Within r2SCAN and r2SCAN+rVV10, CaAu2GeSe2S2 [C2] (remark: signs depend on the cell's orientation) is found to have a Pockels coefficient (r61) of -0.39 pm/V and a Pockels coefficient (r52) of -0.05 pm/V.

monoclinic BaSc2F8 [C2] was studied in r²SCAN (remark: signs depend on the cell's orientation), where its Pockels coefficient (r43) equals 2.43 pm/V, its Pockels coefficient (r22) equals -2.42 pm/V, its Pockels coefficient (r41) equals -1.29 pm/V, its Pockels coefficient (r32) equals 1.13 pm/V, its Pockels coefficient (r52) equals -0.73 pm/V and its Pockels coefficient (r12) equals 0.65 pm/V.

Zn2Si2SbAs3 [C2] was studied in r²SCAN (remark: signs depend on the cell's orientation), where its Pockels coefficient (r12) equals -1.62 pm/V and its Pockels coefficient (r22) equals 0.66 pm/V.

orthorhombic BaSrMgAsP [Cmc21] was studied in r2SCAN and r2SCAN+rVV10 (remark: signs depend on the cell's orientation), where its Pockels coefficient (r33) equals 4.17 pm/V, its Pockels coefficient (r13) equals -1.51 pm/V, its Pockels coefficient (r42) equals -1.49 pm/V, its Pockels coefficient (r51) equals -0.98 pm/V and its Pockels coefficient (r23) equals -0.97 pm/V.